{"compound": "CaO2", "space_group": "Cmcm, #63", "method": "TM", "remark": "doubtful: it relaxed to a cell whose proportions differ from the given one's by over 8%", "mean atomic volume [Å³/atom]": 13.8}
{"compound": "Ba3TiSn2O9", "space_group": "P-3m1, #164", "method": "r2SCAN meta-GGA", "frequency of the highest phonon mode [1/cm]": 756, "highest LO phonon frequency at Γ [1/cm]": 752, "phonon band centre [1/cm]": 301, "Debye temperature θ_D from the average phonon frequency [K]": 577, "largest phonon DOS gap [1/cm]": 89, "energy of zero-point lattice vibrations [meV per atom]": 55.9}
{"compound": "CaAl2S4", "space_group": "Cccm", "system": "at 600 K", "method": "r2SCAN meta-GGA", "third-order anharmonic force in classically sampled thermal configurations as a percent of the harmonic force": 22, "percentage contribution of four-phonon processes to the scattering of heat-carrying phonons": 21, "100 × κ_C/(κ_P + κ_C)": 18}
{"compound": "LaInPO", "space_group": "R-3m, #166", "system": "electrons as charge carriers", "method": "r²SCAN with spin–orbit coupling", "thermopower S with 1e+18 carriers/cm³ at 900 K [μV/K]": -770, "thermopower S with 1e+19 carriers/cm³ at 900 K [μV/K]": -572, "thermopower S with 1e+20 carriers/cm³ at 900 K [μV/K]": -374, "thermopower S with 1e+21 carriers/cm³ at 900 K [μV/K]": -186}
{"compound": "Ca2Mg(PO4)2·2H2O", "space_group": "P-1", "method": "r2SCAN meta-GGA", "bulk modulus B [GPa]": 88}
{"compound": "MnCoSi0.25Ge0.75", "space_group": "Pnma", "system": "random alloy", "method": "r2SCAN meta-GGA", "average first-neighbour Mn–Si interatomic distance [Å]": 2.58, "average first-neighbour Mn–Ge interatomic distance [Å]": 2.61, "average first-neighbour Co–Si interatomic distance [Å]": 2.25, "average first-neighbour Co–Ge interatomic distance [Å]": 2.32}
{"compound": "rhombohedral CaSnF6(01-12)/α-BiTaO4(100) interface, coincidence cell 2", "method": "r²SCAN+rVV10", "shortest interatomic distance across the interface [Å]": 2.19}
{"compound": "β-CoB4O7", "system": "evaluated at temperature T = 300 K", "method": "r²SCAN+U", "upper cut-off frequency enclosing 50% of the integrated spectral thermal conductivity κ(ω) [1/cm]": 109, "upper cut-off frequency enclosing 90% of the integrated spectral thermal conductivity κ(ω) [1/cm]": 316}
{"compound": "Mg2CrPd9", "space_group": "P4/mmm, #123", "method": "r2SCAN meta-GGA", "log-log slope of magnetic moment versus volume": 0.53, "inverse volume compressibility [GPa]": 151}
{"compound": "Pd6Ag2B(111) surface", "space_group": "Fm-3m, #225", "system": "18.5 Å thick film", "method": "HSE12s", "calculated bandgap [eV]": 0.00}
{"compound": "Zr2SiO6", "space_group": "P2_1/c, #14", "method": "r2SCAN meta-GGA", "total magnetic moment per atom [μB/atom]": 0.00}
{"compound": "Cd5ZnO6", "space_group": "P-4m2, #115", "method": "SevenNet-l3i5 (machine-learned potential)", "formation energy from the elements [eV/atom]": -1.02}
{"compound": "CaSi2", "space_group": "P6_3mc, #186", "method": "r2SCAN meta-GGA", "interband imaginary permittivity ε″ at 0.5 eV": 0.36, "interband imaginary permittivity ε″ at 0.75 eV": 0.02, "interband imaginary permittivity ε″ at 1 eV": 1.2, "interband imaginary permittivity ε″ at 1.25 eV": 3.2, "interband imaginary permittivity ε″ at 1.5 eV": 4.4, "interband imaginary permittivity ε″ at 2 eV": 7.9}
{"compound": "Ca2Mn3O8", "space_group": "C2/m", "system": "double counting: following, bands: pbesol, kelvin: 600", "method": "PBEsol+DMFT at 600 K", "magnetic-ion contribution to the states at the poorer edge of the DMFT gap (0 if there is no gap or a wide band sets it) [%]": 58, "mean persistent Mn moment (DMFT) [μ_B]": 2.96}
{"compound": "Ca2Ga3Si", "space_group": "Cm", "method": "r2SCAN meta-GGA", "ρλ product along the least favorable axis [×10⁻¹⁶ Ω m²]": 24.9}
{"compound": "wurtzite GeSi", "method": "r2SCAN meta-GGA", "C11 [GPa]": 179, "C12 [GPa]": 44.4, "C13 [GPa]": 26.4, "C33 [GPa]": 205, "C44 [GPa]": 50.9}
{"compound": "Na2NbI6", "space_group": "R-3, #148", "method": "r²SCAN+rVV10", "total magnetic moment per atom [μB/atom]": 0.11}
{"compound": "RbKBa5MgFe4W2O19", "space_group": "P6_3mc, #186", "method": "r2SCAN meta-GGA", "energy above the convex hull of competing phases [meV per atom]": 26}
{"compound": "Ga5P4Sb", "space_group": "Imm2, #44", "system": "(100) biaxial strain, ε = +1%", "method": "DD-r²SCANH", "calculated bandgap [eV]": 1.31}
{"compound": "IrRu8", "space_group": "I4/mmm", "method": "HSEsol", "near-Fermi-level density of states (DOS, window half-width ≈ 0.2 eV) [states/eV per atom]": 0.783}
{"compound": "AlIn3Si2S2", "space_group": "C2", "method": "DFT (PBEsol)", "conduction-band effective mass [m_e]": 0.09}
{"compound": "C8H18N2O9", "space_group": "P2/c, #13", "method": "r²SCAN+rVV10", "electron DOS effective mass [m_e]": 6.0, "CB effective density of states at room temperature [cm^-3]": 3.7e+20, "E_CB2 − E_CB1 [eV]": 0.04, "effective mass of holes [m_e]": 32, "hole DOS mass m_dh [m_e]": 18, "N_v at room temperature [cm^-3]": 2e+21}
{"compound": "Co3Al2Si", "space_group": "P4/mmm", "method": "r2SCAN meta-GGA", "volume-normalized absorption cross section of a small nanosphere in water (400–700 nm) [μm²/μm³]": 16, "volume-normalized absorption cross section of a small nanosphere in water (700–1350 nm) [μm²/μm³]": 10}
{"compound": "FeAlH3", "space_group": "Cmcm, #63", "method": "r²SCAN+rVV10", "occupation n_3d per Fe atom": 7.2, "centre of gravity of the occupied Fe 3d states with respect to the top of the valence band [eV]": -2.78, "occupation n_3p per Al atom": 2.0, "centre of gravity of the occupied Al 3p states with respect to the top of the valence band [eV]": -5.65, "occupation n_1s per H atom": 1.1, "centre of gravity of the occupied H 1s states with respect to the top of the valence band [eV]": -6.17}
{"compound": "RbLiPuBr5", "space_group": "C2/c, #15", "method": "HSE06 hybrid DFT", "calculated bandgap [eV]": 3.33}
{"compound": "PdPtSn2S6", "space_group": "Cm", "method": "rev-vdW-DF2", "mean atomic volume [Å³/atom]": 23.4}
{"compound": "Zn14GaAl", "space_group": "P4/mmm, #123", "method": "r2SCAN meta-GGA", "volume-normalized absorption cross section of a small nanosphere in water (400–700 nm) [μm²/μm³]": 7.3, "volume-normalized absorption cross section of a small nanosphere in water (700–1350 nm) [μm²/μm³]": 0.27}
{"compound": "Be2SeS", "space_group": "I-42d, #122", "system": "S-site vacancy", "method": "r²SCAN with HSE06 band edges", "remark": "further charges may be stable", "zero-phonon line for hole capture in charge state +1 [eV]": 1.90, "mean phonon energy E_ph for capture of a hole by the +1 charge state [meV]": 47}
{"compound": "Ca4Hg3Sb", "space_group": "I4/mmm, #139", "method": "r2SCAN meta-GGA", "density of states at the Fermi level with spin-orbit coupling [per eV per atom]": 0.32}
{"compound": "MgCd4S5", "space_group": "I-4m2, #119", "method": "DFT (PBEsol)", "remark": "without LO-TO splitting", "highest Γ-point phonon frequency [1/cm]": 357}
{"compound": "Ca2Pt4InGa3", "space_group": "P-4m2, #115", "method": "r2SCAN meta-GGA", "C11 [GPa]": 128, "C12 [GPa]": 97.0, "C13 [GPa]": 104, "C33 [GPa]": 175, "C44 [GPa]": 37.2, "C66 [GPa]": 43.0}
{"compound": "GeF2", "space_group": "P2_12_12_1, #19", "method": "r²SCAN+rVV10 and r²SCAN", "C11 [GPa]": 23.1, "C12 [GPa]": 20.1, "C13 [GPa]": 7.7, "C22 [GPa]": 46.2, "C23 [GPa]": 10.7, "C33 [GPa]": 40.3}